Computed values

1. AgInS2O8 in C2/m, #12: r2SCAN cell volume (24 atoms) 323.6 Å³
2. Zr2Ge in I4/mcm, #140: r2SCAN unit-cell volume 240.5 Å³, number of atoms in the cell 12
3. MgPb2SnSeS3 in Pm, #6: HSE06 volume of the unit cell 199.7 Å³, number of atoms in the cell 8
4. MgHgS2 in R-3m, #166: HSE06 unit-cell volume (hexagonal axes, 12 atoms) 292.1 Å³
5. SbSe in P-3m1, #164: r²SCAN+rVV10 volume of the unit cell 336.6 Å³, number of atoms in the cell 12, volume per atom 28.05 Å³
6. BaSr3O4 in Pm-3m, #221: PBE0 conventional cell volume 145.7 Å³, number of atoms in the cell 8
7. Cs2Rb2Cu2PAs in Pm, #6: r2SCAN volume of the unit cell 256.4 Å³, number of formula units Z 1
8. WRuN in P4/nmm, #129: r²SCAN+SOC conventional cell volume (6 atoms) 69.02 Å³
9. BaPdH6 in R-3m, #166: HSE06 cell volume (hexagonal axes, Z = 3) 287.1 Å³
10. trigonal tellurium: revPBE volume of the unit cell (3 atoms) 109.7 Å³
11. GeSi7 in Pmm2: GAM cell volume V 162.8 Å³, number of atoms in the cell 8
12. Pt7Ag6 in R-3m, #166: PBEsol cell volume (hexagonal axes, Z = 3) 648.9 Å³